| formula | symmetry | case | method | mean lattice thermal conductivity at 300 K by the Boltzmann equation in a learned potential [W/(m K)] | lattice thermal conductivity in its best direction at 300 K by the Boltzmann equation in a learned potential [W/(m K)] | lattice thermal conductivity in its worst direction at 300 K by the Boltzmann equation in a learned potential [W/(m K)] | ratio of the best direction's lattice thermal conductivity to the worst's at 300 K by the Boltzmann equation in a learned potential | mean lattice thermal conductivity with one isotope of each element at 300 K by the Boltzmann equation in a learned potential [W/(m K)] | mean width of the phonons, as a share of their frequency, at 300 K by the Boltzmann equation in a learned potential [%] |
|---|---|---|---|---|---|---|---|---|---|
| RaMg2P2 | P-3m1 | temperature: 300, grain: 50 | Boltzmann equation in PET-MAD, on a structure that the potential relaxed and DFT didn't | 4.17 | 4.98 | 2.55 | 1.95 | 4.23 | 2.19 |
| cubic Fe2SnTi | Fm-3m, #225 | temperature: 300 | Boltzmann equation in PET-MAD, on a structure that the potential relaxed and DFT didn't | 25.01 | 25.01 | 25.01 | 1.00 | 28.02 | 0.30 |